First-principles data

Q: What does r2SCAN+rVV10 give for montroydite (HgO) (Pnma)?
A: The isochoric specific heat capacity (298 K) is 0.197 J/g·K.